First-principles data

formula & symmetry & method & largest longitudinal piezoelectric strain coefficient [pC/N] & largest longitudinal piezoelectric stress coefficient [C/m²] & largest transverse coefficient e31,f of a clamped film [C/m²] & hydrostatic piezoelectric coefficient [pC/N] & least principal strain coefficient in a field along the polar axis [pC/N] & largest piezoelectric shear coefficient [pC/N] \\
\hline
AlCo$_2$Ba$_2$F$_{11}$ & P3$_2$, no. 145 & r²SCAN+U & 21.8 & 0.68 & 0.71 & 7.0 & -7.4 & 25.9 \\